Computed values

According to HSE06+D3, PbHg3Si2F18 [P-3] has a unit-cell volume (24 atoms) of 327.8 Å³ and a volume per atom of 13.66 Å³.
At the hybrid DFT (HSE06) level, Au<sub>2</sub>Nb [Cmmm] shows a unit cell volume of 102.5 Å³, a number of formula units Z of 2 and a volume per atom of 17.09 Å³.
At the PET-OMat-S (machine-learned potential) level, AuFeNdSi<sub>3</sub> [P-6m2] shows a unit cell volume (6 atoms) of 99.97 Å³ and a volume per atom of 16.66 Å³.
According to r2SCAN+rVV10, CoTaSi [Pnma] has a conventional cell volume of 155.4 Å³ and a number of formula units Z of 4.
According to DFT (r2SCAN), MgBa<sub>2</sub>AsP [Cmc2<sub>1</sub>] has a volume of the unit cell of 634.6 Å³, a number of atoms in the cell of 20 and a volume per atom of 31.73 Å³.
At the PET-OMat-S (machine-learned potential) level, GeSiO4 [C2221] shows a conventional cell volume of 368.1 Å³ and a number of atoms in the cell of 24.
At the DFT (PBEsol) level, Cd1 O6 Rb2 S1 Se1 [R-3m, rhombohedral] shows a volume of the unit cell (hexagonal axes, Z = 6) of 1084 Å³.
At the DFT (r2SCAN) level, MgTlB<sub>5</sub>O<sub>10</sub> [P2<sub>1</sub>/c] shows a cell volume V (68 atoms) of 610.6 Å³.
According to DFT (PBE), rock-salt PbTe [Fm-3m] has a cell volume V (Z = 4) of 282.6 Å³ and a volume per atom of 35.32 Å³.
According to optB88-vdW, AlN [P-6m2] has a unit-cell volume (Z = 2) of 48.89 Å³ and a volume per atom of 12.22 Å³.
At the PET-OMat-S (machine-learned potential) level, luzonite-type Ga<sub>3</sub>InP<sub>4</sub> shows a unit cell volume (8 atoms) of 177.7 Å³.
At the DFT (r2SCAN) level, LiKTe [Pnma] shows a unit-cell volume of 349.6 Å³ and a number of atoms in the cell of 12.
At the PET-OMat-S (machine-learned potential) level, Pt<sub>5</sub>Fe [Cmmm] shows a cell volume V (12 atoms) of 181.6 Å³ and a volume per atom of 15.13 Å³.
According to DFT (r2SCAN), AgIr2S4 [Fd-3m] has a unit cell volume of 1039 Å³ and a number of atoms in the cell of 56.
According to MACE-MPA-0 (machine-learned potential), Zr<sub>2</sub>LaNaO<sub>6</sub> [Amm2] has a unit-cell volume (Z = 2) of 292.0 Å³.
According to DFT (r2SCAN), Pb<sub>3</sub>BaSb<sub>2</sub>O [I4mm] has a cell volume V (Z = 2) of 424.8 Å³.
According to MACE-MPA-0 (machine-learned potential), BiTaSe4 [Cmmm] has a unit cell volume of 341.2 Å³ and a number of atoms in the cell of 12.
At the DFT (r2SCAN) level, SrSe<sub>2</sub> [C2/c] shows a unit cell volume (12 atoms) of 353.0 Å³.
At the PET-OMat-S (machine-learned potential) level, FeCuMnGe<sub>3</sub> [Imma] shows a volume of the conventional unit cell of 358.7 Å³ and a number of formula units Z of 4.
According to MS-PBEl, Al<sub>3</sub>NiRu<sub>2</sub> [P4/mmm] has a volume of the conventional unit cell of 77.42 Å³, a number of formula units Z of 1 and a volume per atom of 12.90 Å³.
According to GAM, CoLaH<sub>6</sub> [R-3m] has a cell volume (hexagonal axes) of 212.5 Å³ and a number of atoms in the cell of 24.
According to MEAM (force field), SiC [R-3m] has a cell volume V (hexagonal axes, Z = 6) of 117.6 Å³.
At the PET-OMat-S (machine-learned potential) level, HgZnSc<sub>6</sub>N<sub>2</sub> [R32] shows a unit-cell volume (hexagonal axes) of 521.6 Å³ and a number of formula units Z of 3.
At the DFT (PBE) level, Rb2PbO3 [Cmc21] shows a conventional cell volume (24 atoms) of 514.6 Å³.
At the PBEsol+D3(BJ) level, RbCs<sub>3</sub>S<sub>2</sub> [P-4m2] shows a volume of the unit cell of 236.5 Å³ and a number of atoms in the cell of 6.
According to DFT (PBEsol), cubic CaVO3 [Pm-3m] (remark: doubtful) has a cell volume V of 53.12 Å³ and a number of formula units Z of 1.
At the optPBE-vdW level, 4H-ZnS [P6<sub>3</sub>mc] shows a unit-cell volume (Z = 4) of 163.6 Å³.
At the HISS level, IrAl5 [Pmmm] shows a cell volume (Z = 1) of 89.35 Å³.
According to hybrid DFT (HSE06), La<sub>2</sub>Ra<sub>2</sub>O<sub>5</sub> [Cmce] has a volume of the conventional unit cell of 650.5 Å³ and a number of atoms in the cell of 36.
At the DFT (r2SCAN) level, alpha-PbO2-type SnO<sub>2</sub> shows a unit-cell volume (12 atoms) of 143.1 Å³.
According to r2SCAN+D3(BJ), GaAlTe<sub>2</sub> [Cm] has a cell volume of 740.8 Å³ and a number of formula units Z of 6.
At the DFT (r2SCAN) level, Ru<sub>3</sub>TiO<sub>8</sub> [Immm] shows a conventional cell volume (24 atoms) of 251.5 Å³ and a volume per atom of 10.48 Å³.